AlCoGa4 [I4/mcm, No. 140] / DFT (r2SCAN) / E_hull 36 meV/atom / cohesion energy 3.42 eV atom⁻¹ / DOS(EF) 0.38 per eV per atom / bare linear specific-heat coefficient γb 5.40 mJ/(mol K²) / density ρ 6.58 g cm⁻³
Bi2In2Sn5 [C2/m, No. 12] / r2SCAN+rVV10 / E_hull 162 meV/atom / cohesion energy 2.94 eV atom⁻¹ / DOS(EF) 0.46 per eV per atom / bare linear specific-heat coefficient γb 9.63 mJ/(mol K²) / density ρ 8.18 g cm⁻³ / heat of formation with spin-orbit effects included 0.145 eV atom⁻¹
Y2RhB10 [Pbam] / DFT (r2SCAN) / E_hull 0.0 meV/atom / cohesion energy 6.40 eV atom⁻¹ / DOS(EF) 0.15 per eV per atom / bare linear specific-heat coefficient γb 4.7 mJ/(mol K²) / density ρ 4.86 g cm⁻³
Cl6Ge2K [C2/m, No. 12] / r2SCAN+rVV10 / E_hull 98 meV/atom / cohesion energy 3.12 eV atom⁻¹ / DOS(EF) 0.11 per eV per atom / bare linear specific-heat coefficient γb 2.25 mJ/(mol K²) / density ρ 2.58 g cm⁻³
NiSeTe2Y4 [P2/m, No. 10] / r2SCAN+rVV10 / E_hull 47 meV/atom / cohesion energy 5.14 eV atom⁻¹ / DOS(EF) 0.51 per eV per atom / bare linear specific-heat coefficient γb 9.60 mJ/(mol K²) / density ρ 5.95 g cm⁻³ / heat of formation with spin-orbit effects included -1.383 eV atom⁻¹
BaCu6Si2 [P4/mmm] / DFT (r2SCAN) / E_hull 74 meV/atom / cohesion energy 3.99 eV atom⁻¹ / DOS(EF) 0.36 per eV per atom / bare linear specific-heat coefficient γb 7.74 mJ/(mol K²) / density ρ 6.38 g cm⁻³
Ba3Nb2S7 [I4/mmm, No. 139] / r2SCAN+rVV10 / E_hull 16 meV/atom / cohesion energy 5.35 eV atom⁻¹ / DOS(EF) 0.23 per eV per atom / bare linear specific-heat coefficient γb 6.4 mJ/(mol K²) / density ρ 4.62 g cm⁻³
SrLaZn4 [Imm2] / DFT (r2SCAN) / E_hull 6 meV/atom / cohesion energy 2.25 eV atom⁻¹ / DOS(EF) 0.83 per eV per atom / bare linear specific-heat coefficient γb 11.70 mJ/(mol K²) / density ρ 5.89 g cm⁻³
AsCo2Hf4P [Pm, No. 6] / DFT (r2SCAN) / E_hull 47 meV/atom / cohesion energy 5.98 eV atom⁻¹ / DOS(EF) 0.57 per eV per atom / bare linear specific-heat coefficient γb 10.80 mJ/(mol K²) / density ρ 11.78 g cm⁻³ / heat of formation with spin-orbit effects included -0.838 eV atom⁻¹
Ge3Pt4Y2Zn [P-4m2, No. 115] / DFT (r2SCAN) / E_hull 23 meV/atom / cohesion energy 5.36 eV atom⁻¹ / DOS(EF) 0.45 per eV per atom / bare linear specific-heat coefficient γb 10.7 mJ/(mol K²) / density ρ 11.29 g cm⁻³ / heat of formation with spin-orbit effects included -0.931 eV atom⁻¹
Fr3P2 [C2/c, No. 15] / r2SCAN+rVV10 / E_hull 5 meV/atom / DOS(EF) 0.46 per eV per atom / bare linear specific-heat coefficient γb 5.45 mJ/(mol K²) / density ρ 6.11 g cm⁻³ / heat of formation with spin-orbit effects included -0.444 eV atom⁻¹
HfNiSi2Zr [C2/m, No. 12] / DFT (r2SCAN) / E_hull 13 meV/atom / cohesion energy 6.13 eV atom⁻¹ / DOS(EF) 0.60 per eV per atom / bare linear specific-heat coefficient γb 7.05 mJ/(mol K²) / density ρ 8.13 g cm⁻³ / heat of formation with spin-orbit effects included -0.926 eV atom⁻¹
AgF12Rh2 [P-1, No. 2] / r2SCAN+rVV10 / E_hull 0.0 meV/atom / cohesion energy 3.23 eV atom⁻¹ / DOS(EF) 0.17 per eV per atom / bare linear specific-heat coefficient γb 6.0 mJ/(mol K²) / density ρ 4.58 g cm⁻³
BaCu3 [P63/mmc, No. 194] / DFT (r2SCAN) / E_hull 0.0 meV/atom / cohesion energy 3.46 eV atom⁻¹ / DOS(EF) 0.46 per eV per atom / bare linear specific-heat coefficient γb 4.36 mJ/(mol K²) / density ρ 6.39 g cm⁻³
CaLaNi2 [Amm2, No. 38] / DFT (r2SCAN) / E_hull 40 meV/atom / cohesion energy 4.00 eV atom⁻¹ / DOS(EF) 0.71 per eV per atom / bare linear specific-heat coefficient γb 6.72 mJ/(mol K²) / density ρ 5.51 g cm⁻³
Ba2Ga6IrPd [R-3m, No. 166] / DFT (r2SCAN) / E_hull 32 meV/atom / cohesion energy 3.81 eV atom⁻¹ / DOS(EF) 0.47 per eV per atom / bare linear specific-heat coefficient γb 11.0 mJ/(mol K²) / density ρ 7.36 g cm⁻³ / heat of formation with spin-orbit effects included -0.573 eV atom⁻¹
Al2Pt3 [I4/mmm, No. 139] / DFT (r2SCAN) / E_hull 76 meV/atom / cohesion energy 5.76 eV atom⁻¹ / DOS(EF) 0.32 per eV per atom / bare linear specific-heat coefficient γb 3.75 mJ/(mol K²) / density ρ 14.54 g cm⁻³ / heat of formation with spin-orbit effects included -0.871 eV atom⁻¹
Ge2RhTi6 [P-62m, No. 189] / DFT (r2SCAN) / E_hull 72 meV/atom / cohesion energy 5.19 eV atom⁻¹ / DOS(EF) 0.58 per eV per atom / bare linear specific-heat coefficient γb 12.33 mJ/(mol K²) / density ρ 6.08 g cm⁻³
As4Cu3MgSr2 [P-4m2, No. 115] / DFT (r2SCAN) / E_hull 32 meV/atom / cohesion energy 3.56 eV atom⁻¹ / DOS(EF) 0.14 per eV per atom / bare linear specific-heat coefficient γb 3.3 mJ/(mol K²) / density ρ 5.83 g cm⁻³
dinickel silicide (Ni2Si) [P4/nmm, No. 129] / DFT (r2SCAN) / E_hull 63 meV/atom / cohesion energy 5.12 eV atom⁻¹ / DOS(EF) 0.17 per eV per atom / bare linear specific-heat coefficient γb 1.17 mJ/(mol K²) / density ρ 7.17 g cm⁻³ [measured: Ni2Si (Pnma): density 7.2 g/cm³ (290 K)]
CuFeSc2 [Fm-3m, No. 225] / DFT (r2SCAN) / E_hull 153 meV/atom / cohesion energy 4.21 eV atom⁻¹ / DOS(EF) 0.93 per eV per atom / bare linear specific-heat coefficient γb 8.76 mJ/(mol K²) / density ρ 5.29 g cm⁻³
CIr6Sc2 [Fm-3m, No. 225] / DFT (r2SCAN) / E_hull 0.0 meV/atom / cohesion energy 7.15 eV atom⁻¹ / DOS(EF) 0.32 per eV per atom / bare linear specific-heat coefficient γb 6.75 mJ/(mol K²) / density ρ 16.39 g cm⁻³ / heat of formation with spin-orbit effects included -0.630 eV atom⁻¹
As2KRh2 [I4/mmm, No. 139] / DFT (r2SCAN) / E_hull 0.0 meV/atom / cohesion energy 4.20 eV atom⁻¹ / DOS(EF) 0.29 per eV per atom / bare linear specific-heat coefficient γb 3.45 mJ/(mol K²) / density ρ 6.11 g cm⁻³
O11UW3 [Pmma, No. 51] / r2SCAN+U / E_hull 36 meV/atom / DOS(EF) 0.08 per eV per atom / bare linear specific-heat coefficient γb 2.7 mJ/(mol K²) / density ρ 7.89 g cm⁻³ / electronic density of states N(EF) with SO coupling 0.08 per eV per atom
Au3Ca2Sb [Pmm2, No. 25] / DFT (r2SCAN) / E_hull 50 meV/atom / cohesion energy 3.62 eV atom⁻¹ / DOS(EF) 0.35 per eV per atom / bare linear specific-heat coefficient γb 4.92 mJ/(mol K²) / density ρ 9.43 g cm⁻³ / heat of formation with spin-orbit effects included -0.797 eV atom⁻¹
BFe2W [Cmcm, No. 63] / DFT (r2SCAN) / E_hull 61 meV/atom / cohesion energy 6.05 eV atom⁻¹ / DOS(EF) 0.42 per eV per atom / bare linear specific-heat coefficient γb 3.96 mJ/(mol K²) / density ρ 11.96 g cm⁻³ / heat of formation with spin-orbit effects included -0.166 eV atom⁻¹
HoMo6S8 [R-3] / DFT (r2SCAN) / E_hull 0.0 meV/atom / DOS(EF) 0.37 per eV per atom / bare linear specific-heat coefficient γb 13.1 mJ/(mol K²) / density ρ 6.10 g cm⁻³
BaAgSe2 [P4/mmm] / r2SCAN+rVV10 / E_hull 74 meV/atom / cohesion energy 3.90 eV atom⁻¹ / DOS(EF) 0.30 per eV per atom / bare linear specific-heat coefficient γb 2.80 mJ/(mol K²) / density ρ 5.78 g cm⁻³
CuLa2Rh2 [C2/c, No. 15] / DFT (r2SCAN) / E_hull 64 meV/atom / cohesion energy 5.12 eV atom⁻¹ / DOS(EF) 0.59 per eV per atom / bare linear specific-heat coefficient γb 6.90 mJ/(mol K²) / density ρ 8.54 g cm⁻³
Ca3N8Nb3Ta [R-3m, No. 166] / DFT (r2SCAN) / E_hull 37 meV/atom / cohesion energy 6.12 eV atom⁻¹ / DOS(EF) 0.25 per eV per atom / bare linear specific-heat coefficient γb 9.0 mJ/(mol K²) / density ρ 6.03 g cm⁻³ / heat of formation with spin-orbit effects included -1.328 eV atom⁻¹
ZrCo4Ga3 [R-3m] / DFT (r2SCAN) / E_hull 48 meV/atom / cohesion energy 4.41 eV atom⁻¹ / DOS(EF) 0.27 per eV per atom / bare linear specific-heat coefficient γb 5.20 mJ/(mol K²) / density ρ 8.67 g cm⁻³
Hf4MnSb2 [I4/mcm, No. 140] / DFT (r2SCAN) / E_hull 13 meV/atom / cohesion energy 5.29 eV atom⁻¹ / DOS(EF) 0.54 per eV per atom / bare linear specific-heat coefficient γb 8.96 mJ/(mol K²) / density ρ 10.84 g cm⁻³ / heat of formation with spin-orbit effects included -0.471 eV atom⁻¹